{"formula": "PtK2S2", "sg": "Cmc21", "xc": "r²SCAN+D3(BJ)-ATM", "unit cell volume (Z = 4) [Å³]": 487.8}
{"formula": "ZnHgTe2", "sg": "P3m1", "xc": "Stillinger-Weber (force field)", "cell volume [Å³]": 123.5, "number of atoms in the cell": 4}
{"formula": "Be11C4N2", "sg": "P-4m2", "xc": "r²SCAN+rVV10", "cell volume V [Å³]": 114.9, "number of atoms in the cell": 17, "volume per atom [Å³]": 6.760}
{"formula": "SnAl5Sr4", "sg": "Amm2", "xc": "SevenNet-0 (machine-learned potential)", "volume of the conventional unit cell [Å³]": 620.9, "number of atoms in the cell": 20, "volume per atom [Å³]": 31.05}
{"formula": "RuRhAl2", "sg": "P4/mmm", "xc": "MACE-MPA-0 (machine-learned potential)", "volume of the conventional unit cell (Z = 1) [Å³]": 54.13, "volume per atom [Å³]": 13.53}
{"formula": "matlockite-type PbFI", "xc": "MACE-MPA-0 (machine-learned potential)", "cell volume (Z = 2) [Å³]": 176.3}
{"formula": "Hf5Zr3S4", "sg": "Cm", "xc": "PET-OMat-S (machine-learned potential)", "volume of the conventional unit cell [Å³]": 473.6, "number of atoms in the cell": 24, "volume per atom [Å³]": 19.73}
{"formula": "bcc elemental iron", "xc": "PBEsol", "unit cell volume (2 atoms) [Å³]": 21.59}
{"formula": "BaRhF6 (barium hexafluoridorhodate(IV))", "sg": "R-3", "xc": "r2SCAN", "cell volume V (hexagonal axes, 24 atoms) [Å³]": 381.4}
{"formula": "Ga2AgTi", "sg": "P4/mmm", "xc": "LDA", "conventional cell volume [Å³]": 60.31, "number of atoms in the cell": 4}
{"formula": "SnAu", "sg": "Pm-3m", "xc": "PBEsol", "unit cell volume (Z = 1) [Å³]": 42.26}
{"formula": "In8Cu5Au3", "sg": "P-3m1", "xc": "vdW-DF-cx", "unit cell volume (Z = 1) [Å³]": 322.2}
{"formula": "cubic caesium lead chloride", "sg": "Pm-3m", "xc": "HSEsol", "unit cell volume (Z = 1) [Å³]": 177.8, "volume per atom [Å³]": 35.57}
{"formula": "V4Sb7Se17", "sg": "P1", "xc": "r²SCAN+D4", "unit cell volume (28 atoms) [Å³]": 723.5}
{"formula": "Ni2CaB", "sg": "P6222", "xc": "PBE", "conventional cell volume (12 atoms) [Å³]": 162.7, "volume per atom [Å³]": 13.56}
{"formula": "Cs2TiSe3", "sg": "Cmcm", "xc": "HSE06", "cell volume V (24 atoms) [Å³]": 853.4, "volume per atom [Å³]": 35.56}
{"formula": "ZrUO4Cl2", "sg": "Amm2", "xc": "r²SCAN+rVV10", "cell volume [Å³]": 286.2, "number of atoms in the cell": 16}
{"formula": "Ti2N2IF", "sg": "P21/m", "xc": "r²SCAN+rVV10", "cell volume V (12 atoms) [Å³]": 201.8, "volume per atom [Å³]": 16.82}
{"formula": "Fe5Mo", "sg": "P-62m", "xc": "EAM (force field)", "conventional cell volume [Å³]": 73.97, "number of atoms in the cell": 6, "volume per atom [Å³]": 12.33}
{"formula": "Bi4GeTe7", "sg": "P-3m1", "xc": "revPBE", "remark": "it relaxed far from the starting structure", "volume of the conventional unit cell [Å³]": 537.8, "number of atoms in the cell": 12, "volume per atom [Å³]": 44.82}
{"formula": "Ga2InSb3", "sg": "P3m1", "xc": "PET-OMat-S (machine-learned potential)", "cell volume (Z = 1) [Å³]": 193.4}
{"formula": "SrSb2", "sg": "P21/m", "xc": "PET-MAD-S 1.6 (machine-learned potential)", "unit cell volume [Å³]": 194.1, "number of atoms in the cell": 6, "volume per atom [Å³]": 32.36}
{"formula": "Ta3Cu2", "sg": "P-3m1", "xc": "r2SCAN", "cell volume [Å³]": 82.97, "number of atoms in the cell": 5}
{"formula": "Y4Al3N7", "sg": "R3m", "xc": "PBEsol", "unit-cell volume (hexagonal axes) [Å³]": 493.2, "number of formula units Z": 3}
{"formula": "HfWO4", "sg": "P21/c", "xc": "SCAN", "volume of the unit cell (24 atoms) [Å³]": 275.8}
{"formula": "Pb3SrS4", "sg": "Cmmm", "xc": "r²SCAN+rVV10", "unit-cell volume (Z = 2) [Å³]": 424.6, "volume per atom [Å³]": 26.54}
{"formula": "BeSiF6", "sg": "R-3", "xc": "HSE06", "unit cell volume (hexagonal axes) [Å³]": 227.3, "number of atoms in the cell": 24, "volume per atom [Å³]": 9.470}
{"formula": "rock salt lead monoselenide", "sg": "Fm-3m", "xc": "HSE06", "cell volume [Å³]": 235.0, "number of atoms in the cell": 8}
{"formula": "Eu2Pd3P5", "sg": "Ibam", "xc": "PBE+U", "volume of the unit cell [Å³]": 726.0, "number of atoms in the cell": 40, "volume per atom [Å³]": 18.15}
{"formula": "Al6NiCo5", "sg": "Cmmm", "xc": "r2SCAN", "volume of the unit cell [Å³]": 276.0, "number of formula units Z": 2, "volume per atom [Å³]": 11.50}
{"formula": "TaNb3As2Bi2", "sg": "Pmm2", "xc": "r2SCAN", "volume of the unit cell [Å³]": 162.4, "number of formula units Z": 1}
{"formula": "post-perovskite RhCaO3", "xc": "PBEsol", "cell volume V [Å³]": 219.0, "number of atoms in the cell": 20}